{"compound": "wurtzite ZnS", "space_group": "#186", "system": "r2SCAN-optimized structure", "method": "r2SCAN with independent particles and HSE06's gap, at 589 nm", "n": 2.36, "refractive index anisotropy (Δn)": 0.0197, "experiment": "ZnS (phase not stated): refractive index 2.35 (nominal, over 0.4-20 um); ZnS (wurtzite, P63mc): size of the birefringence 0.004 (single crystal, at 1400 nm)"}
{"compound": "zinc-blende InP", "space_group": "F-43m", "system": "on the r2SCAN+rVV10 structure", "method": "DFT-r2SCAN", "remark": "of the electrons alone, at long wavelengths", "n": 3.10, "refractive index anisotropy (Δn)": 0.000, "experiment": "refractive index 3.1 (298 K)"}
{"compound": "ZnTe", "system": "at the r2SCAN+rVV10 geometry", "method": "DFT-HSE06", "remark": "on the structure from r²SCAN+rVV10, of the electrons alone, at long wavelengths", "n": 2.71, "refractive index anisotropy (Δn)": 0.000, "experiment": "refractive index 2.76 (at 1240 nm, 298 K)"}